First-principles data

HSE gives Ag2ZnSn intermetallic (P4/mmm) a calculated band gap of 0.00 eV.
r²SCAN with spin–orbit coupling gives hole-type charge carriers in AgCuIn2Se4 (silver copper indium selenide) (I-42m) (remark: The undoped crystal's own electrons and holes change the coefficient by 10 μV/K or more up to 10¹⁹ per cm³ at 300 K, up to 10²⁰ at 600 K and up to 10²⁰ at 900 K, and the second set's often at heavier doping and lower temperature too. Those values, of which some even have their sign reversed, hang on the gap, and on giving electrons and holes the same relaxation time. r2SCAN usually makes a gap too narrow. HSE06 gives these bands a gap of 0.59 eV) a maximum S²σ/τ at 300 K for abs(S) ≥ 100 μV/K of 11 ×10¹⁰ W/(m K² s).